With r2SCAN meta-GGA, we obtain for Cr2Pd9Sn in P4/mmm a chromium 3d density of states at the Fermi energy per eV per chromium atom of 1.31, a palladium 4d density of states at the Fermi energy per eV per palladium atom of 0.82, a tin 5s density of states at the Fermi energy per eV per tin atom of 0.073 and a tin 5p density of states at the Fermi energy per eV per tin atom of 0.22.
Calculations on ScMg$_{3}$Ir$_{8}$ in No. 156 with r2SCAN meta-GGA yield an avg. Bader vol. (Sc) of 10.5 Å³, an avg. Bader vol. (Mg) of 5.8 Å³ and an avg. Bader vol. (Ir) of 20.9 Å³.
Calculations on Ga4BP5 in R3m with r2SCAN meta-GGA yield an average electron effective mass of 0.23 m₀.
Calculations on MgB4O7 in Pmn21 with r²SCAN+rVV10 yield a bulk modulus B of 112 GPa.
With DFT (PBEsol), we obtain for KPtIr$_{2}$O$_{6}$ in No. 65 a net magnetic moment μ of 0.00 μB per atom.
With r2SCAN meta-GGA, we obtain for a neutral Zn vacancy in Cu2Au2Zn7 in C2/m a net moment change per monovacancy (ΔM$_{vac}$) of 0.00 μB.
With r2SCAN meta-GGA, we obtain for Ti$_{2}$PtCuGa$_{2}$ in No. 187 a D(E$_{F}$) of 0.41 per eV per atom.
Calculations on NaSnGaF$_{6}$ in No. 143 with HSE06+BSE yield a binding energy E$_{b}$ of the lowest-energy direct exciton of 1.085 eV, a lowest optically allowed excitonic transition energy of 4.553 eV and an index of refraction n at a wavelength of 589 nm accounting for electron-hole attraction of 1.814.